DFT results

r²SCAN+U gives LiMoF₄ in Cmmm, no. 65 a cell volume (12 atoms) of 143.4 Å³.